DFT results

r2SCAN+SOC predicts that hexagonal AlCu6Ge [P-6m2] has a cell volume V of 97.81 Å³, a number of formula units Z of 1 and a volume per atom of 12.23 Å³.
r2SCAN+U gives monoclinic NiLi2O2F [C2/m] a cell volume V (24 atoms) of 198.0 Å³.
r²SCAN gives monoclinic Hg2CuBSe4 [C2] a cell volume V of 360.0 Å³, a number of formula units Z of 2 and a volume per atom of 22.50 Å³.
MACE-MPA-0 (machine-learned potential) gives orthorhombic Pt2MoW [Pmm2] a cell volume V (4 atoms) of 61.17 Å³.
r2SCAN+SOC gives hexagonal ZnHf5 [P-62m] a cell volume (6 atoms) of 125.4 Å³.
r2SCAN+D3(BJ)-ATM+SOC gives tetragonal ZnCaSi [I41md] a cell volume V (12 atoms) of 249.1 Å³.
GGA-PBEsol predicts that tetragonal Ga4Mn5V [P4/mmm] has a cell volume V (10 atoms) of 123.4 Å³.
PBE+D3(BJ) predicts that orthorhombic silicon diphosphide [Pbam] has a unit-cell volume of 452.6 Å³ and a number of atoms in the cell of 24.
MACE-MPA-0 (machine-learned potential) predicts that monoclinic VTaCN [Cm] has a unit cell volume (16 atoms) of 163.1 Å³.
AM05 predicts that tetragonal Zr2TiMgC [P4/mmm] has a cell volume (5 atoms) of 87.92 Å³.
PET-MAD-S 1.6 (machine-learned potential) predicts that orthorhombic Al4In3CdSc4Ag4 [Immm] has a conventional cell volume (Z = 2) of 618.8 Å³.
HSE12s gives rhombohedral Cu3BaSi [R3m] a volume of the unit cell (hexagonal axes) of 302.1 Å³ and a number of formula units Z of 3.
GGA-PBE predicts that SnCd2Se2Te [P-3m1] has a conventional cell volume of 161.9 Å³ and a number of atoms in the cell of 6.
DFT-LDA gives tetragonal caesium lead iodide [I4/mcm] a volume of the unit cell (Z = 4) of 892.4 Å³.
r²SCAN gives tetragonal LaCaB12 [P4/mmm] a unit-cell volume (Z = 1) of 142.2 Å³ and a volume per atom of 10.16 Å³.
PET-OMat-S (machine-learned potential) gives tetragonal SnFe2SrO6 [P4/mmm] a volume of the unit cell of 118.1 Å³ and a number of formula units Z of 1.